Q: What does HSE12s give for trigonal GaSc3N3As [P3m1]?
A: The computed band gap is 0.22 eV.

Q: What does r2SCAN with hybrid band edges give for a-Sc0.9Ba0.1O1.45/gallium nitride (remark: a learned potential made the glass)?
A: The hole barrier is 0.936 eV.

Q: What does r2SCAN+rVV10 give for monoclinic Tl3Sm2TbS6 (thallium samarium terbium sulfide) [C2/m]?
A: The electron mass (along a) is 0.61 m_e, the electron mass (along b) is 0.62 m_e and the electron mass (normal to the ab plane) is 8.1 m_e.

Q: What does r²SCAN give for the (001) face of monoclinic Y5Ir2 intermetallic [C2/c] (YIr termination above Y)?
A: The outer atoms move out from slab middle (Y) is -0.14 Å and the outer atoms move out from slab middle (Ir) is -0.29 Å.

Task: estimate the r2SCAN+rVV10 result for monoclinic SbTeSe3 [P21/m].
Answer: states at the Fermi level 0.39 per eV per atom

Q: What does r2SCAN with HSE06 band edges give for N(O) in orthorhombic CaTiO3 [Pnma] (site 8d at 0.21 0.54 0.71) (remark: further charges may be stable; By its imaginary polar vibration the perfect crystal would distort at 0 K, and these numbers are for the undistorted form)?
A: The zero phonon line (electron capture at charge 0) is 2.24 eV, the relaxation energy (electron capture at charge 0) is 1.11 eV, the mean phonon energy (electron capture at charge 0) is 63 meV, the lower bound on the Huang Rhys factor (electron capture at charge 0) is 17.6, the classical barrier to nonradiative capture (electron capture at charge 0) is 0.29 eV and the emission peak if radiative (electron capture at charge 0) is 1.13 eV.

Q: What does r2SCAN+rVV10 give for orthorhombic Ba3AlSb3 (barium aluminum antimonide) [Cmce]?
A: The hole mass (along c) is 0.41 m_e, the hole mass (along b) is 1.0 m_e and the hole mass (along a) is 2.2 m_e.

Q: What does r²SCAN give for orthorhombic NbRuPd intermetallic [Cmcm]?
A: The nearest neighbours (Pd–Pd) is 2.68 Å and the nearest neighbours (Nb–Ru) is 2.69 Å.

Task: estimate the G0W0 from r2SCAN result for monoclinic Zn2Sb2O7 [C2/c].
Answer: least direct gap by G0W0 from r2SCAN 4.30 eV and excess of the least direct gap over the band gap by G0W0 from r2SCAN 0.02 eV

Task: estimate the r²SCAN result for MgFe6Ga6 [Immm].
Answer: bulk modulus 117 GPa

Task: estimate the r²SCAN result for tetragonal YPdAgSi2 (yttrium palladium silver silicide) [I-4m2].
Answer: mean Bader charge (Y) 1.75 e, mean Bader charge (Pd) -0.77 e, mean Bader charge (Ag) -0.42 e and mean Bader charge (Si) -0.28 e

Task: estimate the HSE06 result for the (101) face of tetragonal Ca2MnO4 (calcium manganese oxide) [I41/acd] (O termination above CaO and Mn, from the bulk band edges).
Answer: surface ionization energy 6.76 eV